First-principles data

With r²SCAN+rVV10 and r²SCAN, we obtain for InAl2As3 (Cc) a hole Fröhlich parameter α_h of 0.322, a hole polaron stabilization energy of 12 meV and a ⟨ħω_LO⟩ of 37 meV.

Calculations on holmium sesquiselenide (Ho2Se3) (Fddd) with r²SCAN+rVV10 and r²SCAN yield a hole Fröhlich parameter α_h of 1.67, a hole polaron stabilization energy of 43 meV, a m* (hole polaron) of 0.96 mₑ and a ⟨ħω_LO⟩ of 25 meV.

Calculations on calcium vanadate fluoride (Ca5V3O12F) (P-1) with r2SCAN yield a hole Fröhlich parameter α_h of 9.98 and a ⟨ħω_LO⟩ of 53 meV.

Calculations on Bi2Te2S (R3m) with r²SCAN+rVV10 and r²SCAN yield a hole Fröhlich parameter α_h of 0.679, a hole polaron stabilization energy of 12 meV, a m* (hole polaron) of 0.49 mₑ and a ⟨ħω_LO⟩ of 18 meV.

With r2SCAN, we obtain for PbTaF7 (P21/m) a hole Fröhlich parameter α_h of 12.3 and a ⟨ħω_LO⟩ of 36 meV.

Calculations on Nb2Si2O8(SO4) (Cc) with r2SCAN yield a hole Fröhlich parameter α_h of 6.15 and a ⟨ħω_LO⟩ of 87 meV.

Calculations on Ba5SrTe6 (C2/m) with r²SCAN+rVV10 and r²SCAN yield a hole Fröhlich parameter α_h of 2.03, a hole polaron stabilization energy of 37 meV, a m* (hole polaron) of 0.95 mₑ and a ⟨ħω_LO⟩ of 18 meV.